cubic barium titanate (space group Pm-3m) / GGA-PBE / volume of the conventional unit cell (Z = 1): 65.09 Å³